Computed values

formula; symmetry; method; remark; result
CuZn7Al7GeP8S8; Cm; r2SCANh; -; "volume of the conventional unit cell (Z = 2) 1269 Å³; volume per atom 19.83 Å³"
YInGa4Al2N8; Cm; GGA-PBE; -; "volume of the conventional unit cell 405.7 Å³; number of formula units Z 2"
RhNiMg2; P4/mmm; r2SCAN+rVV10; -; "volume of the conventional unit cell 56.30 Å³; number of formula units Z 1"
TiCu3Al2; P63/mmc; EAM (force field); doubtful: it relaxed to a cell whose proportions differ from the given one's by over 8%; "volume of the conventional unit cell 176.8 Å³; number of formula units Z 2"
Hf3Fe8Zn; R3m; r²SCAN; -; volume of the conventional unit cell (hexagonal axes, Z = 3) 504.0 Å³
Ba2YAuO6; Fm-3m; r²SCAN; -; "volume of the conventional unit cell 590.2 Å³; number of formula units Z 4"
InIr3S5; Pmn21; r²SCAN; -; volume of the conventional unit cell (18 atoms) 308.0 Å³
Pb3ZnS3Se; P3m1; DFT-LDA; -; volume of the conventional unit cell (8 atoms) 226.7 Å³
V2Al3; P4/m; LAK; -; "volume of the conventional unit cell 145.3 Å³; number of atoms in the cell 10"
SrMg2As2; P-3m1; r²SCAN; -; "volume of the conventional unit cell 125.2 Å³; number of atoms in the cell 5; volume per atom 25.04 Å³"
SrNi2As2; P-3m1; AM05; -; volume of the conventional unit cell (5 atoms) 94.14 Å³
B2 CoFe; Pm-3m; GGA-PBEsol; -; "volume of the conventional unit cell 21.93 Å³; number of atoms in the cell 2"
rock-salt niobium mononitride; -; GGA-PBE; -; "volume of the conventional unit cell 86.41 Å³; number of atoms in the cell 8"
Ca2PI; R-3m; PBE+D3; -; volume of the conventional unit cell (hexagonal axes, Z = 3) 349.5 Å³
RbZn2AsTe; P4/mmm; HSE; -; "volume of the conventional unit cell 277.7 Å³; number of formula units Z 2"
ScAlGa2O6; Cm; MACE-MPA-0 (machine-learned potential); -; "volume of the conventional unit cell 214.2 Å³; number of atoms in the cell 20; volume per atom 10.71 Å³"
HfTaRh4B4; P1; r²SCAN; -; "volume of the conventional unit cell (10 atoms) 115.0 Å³; volume per atom 11.50 Å³"
Hf5Nb3C8; P4mm; SevenNet-l3i5 (machine-learned potential); -; "volume of the conventional unit cell 194.3 Å³; number of formula units Z 1"
SrPd2SiAs; I4mm; SevenNet-0 (machine-learned potential); -; "volume of the conventional unit cell 194.6 Å³; number of atoms in the cell 10"
Sc4SiO8; C2/m; r²SCAN; -; volume of the conventional unit cell (26 atoms) 296.5 Å³
RuSn2; I4/mcm; LDA+SOC; -; "volume of the conventional unit cell 226.7 Å³; number of formula units Z 4"
InGaBi2; R3m; SevenNet-0 (machine-learned potential); -; "volume of the conventional unit cell (hexagonal axes) 442.6 Å³; number of formula units Z 3"
YNi2Zn; Pmma; r²SCAN; -; volume of the conventional unit cell (8 atoms) 127.2 Å³
SrNiCuZn; R3m; DFT-LDA; -; volume of the conventional unit cell (hexagonal axes, Z = 3) 223.7 Å³
Ba4ZrTi3O12; Im-3m; rigid-ion Morse (force field); -; "volume of the conventional unit cell 531.0 Å³; number of formula units Z 2"
LiIrSe2; P-3m1; DFT-LDA; -; "volume of the conventional unit cell (Z = 1) 68.86 Å³; volume per atom 17.22 Å³"
Cs3RbNi2O6; Pm; r2SCAN+U; -; "volume of the conventional unit cell 259.3 Å³; number of formula units Z 1"
CsLuCdS3; Cmcm; r²SCAN; -; "volume of the conventional unit cell 678.7 Å³; number of formula units Z 4"
Ti2AlN; P63/mmc; PET-OMat-S (machine-learned potential); -; volume of the conventional unit cell (Z = 2) 106.1 Å³
ScSb2S4Br; C2/m; BEEF-vdW; -; volume of the conventional unit cell (Z = 2) 413.6 Å³
La4Pd3; I-43d; r²SCAN; -; "volume of the conventional unit cell (28 atoms) 777.6 Å³; volume per atom 27.77 Å³"
aluminium antimonide; -; PET-OMat-S (machine-learned potential); -; "volume of the conventional unit cell 241.8 Å³; number of atoms in the cell 8"